Simulation summary

| Formula | Space group | Method | Remark | Result |
|---|---|---|---|---|
| Mn2AlO6 | Pbcn | DFT-r2SCAN | - | conventional cell volume 321.8 Å³; number of atoms in the cell 36; volume per atom 8.940 Å³ |
| LiCo$_{2}$S$_{4}$ (lithium cobalt sulfide) | Fd$\bar{3}$m, #227 | DFT-PBE | - | conventional cell volume 896.4 Å³; number of formula units Z 8 |
| intermetallic Mg$_{3}$In | R$\bar{3}$m, #166 | DFT-r2SCAN | - | conventional cell volume (hexagonal axes, Z = 12) 1065 Å³ |
| BaN$_{2}$ (barium diazenide) | C2/c, #15 | DFT-PBEsol | - | conventional cell volume (12 atoms) 213.0 Å³ |
| SnO | F-43m | DFT (LDA) | - | conventional cell volume 150.3 Å³; number of atoms in the cell 8 |
| In$_{4}$Ga$_{3}$As$_{7}$ (indium gallium arsenide) | R3m, #160 | DFT-PBEsol | - | conventional cell volume (hexagonal axes, Z = 3) 1085 Å³ |
| K$_{2}$SnSeTe | P2$_{1}$/m, #11 | DFT-r2SCAN | - | conventional cell volume 393.7 Å³; number of formula units Z 2; volume per atom 39.37 Å³ |
| MgSnN$_{2}$ (magnesium tin nitride) | R3m, #160 | PET-MAD-S 1.6 (machine-learned potential) | - | conventional cell volume (hexagonal axes) 169.3 Å³; number of formula units Z 3 |
| intermetallic LaPt$_{2}$Al$_{3}$ | P6/mmm, #191 | DFT-r2SCAN | - | conventional cell volume (6 atoms) 111.5 Å³; volume per atom 18.58 Å³ |
| intermetallic Cd$_{8}$Pb | I4/mmm, #139 | DFT-PBEsol | - | conventional cell volume (Z = 2) 399.0 Å³ |
| Ca3Mg3Ga8 | Immm | DFT-r2SCAN | - | conventional cell volume (Z = 2) 575.4 Å³; volume per atom 20.55 Å³ |
| KCuO (potassium copper oxide) | P6$_{3}$/mmc, #194 | DFT-PBEsol | - | conventional cell volume (6 atoms) 91.74 Å³; volume per atom 15.29 Å³ |
| Sc2MoB6 | P6/mmm | OFR2 | - | conventional cell volume 83.93 Å³; number of formula units Z 1 |
| FePdOCl$_{3}$ | Cm, #8 | r2SCAN+U+rVV10 | - | conventional cell volume (Z = 2) 244.9 Å³ |
| intermetallic Ti$_{3}$Pt$_{4}$ | R$\bar{3}$, #148 | DFT-r2SCAN | - | conventional cell volume (hexagonal axes, Z = 6) 659.4 Å³ |
| intermetallic Y$_{2}$In | P6$_{3}$/mmc, #194 | PET-OMat-S (machine-learned potential) | - | conventional cell volume (6 atoms) 170.3 Å³; volume per atom 28.39 Å³ |
| Na2La2Si3O10 | I4/mmm | DFT-PBEsol | - | conventional cell volume 363.3 Å³; number of formula units Z 2 |
| Al5NP4 | Imm2 | DFT-PBE | - | conventional cell volume (Z = 2) 367.1 Å³ |
| Ca₂UP₂O₁₀ | C2/m, monoclinic | DFT-PBEsol | - | conventional cell volume (30 atoms) 383.2 Å³; volume per atom 12.77 Å³ |
| TaNiGe (tantalum nickel germanide) | Pnma, #62 | MACE-MPA-0 (machine-learned potential) | - | conventional cell volume 171.3 Å³; number of atoms in the cell 12 |
| Pd$_{5}$Cu$_{2}$Sb (palladium copper antimonide) | I4/mmm, #139 | SevenNet-0 (machine-learned potential) | doubtful: it relaxed to a cell whose proportions differ from the given one's by over 8% | conventional cell volume (16 atoms) 241.1 Å³ |
| TaNbW$_{2}$S$_{5}$O$_{3}$ | Cm, #8 | PET-MAD-S 1.6 (machine-learned potential) | - | conventional cell volume 383.4 Å³; number of formula units Z 2 |
| Mn$_{2}$InGe (manganese indium germanide) | P4/mmm, #123 | PET-OMat-S (machine-learned potential) | - | conventional cell volume 60.90 Å³; number of atoms in the cell 4 |
| Hf$_{2}$S$_{3}$Se | Cm, #8 | rVV10 | - | conventional cell volume (12 atoms) 343.1 Å³ |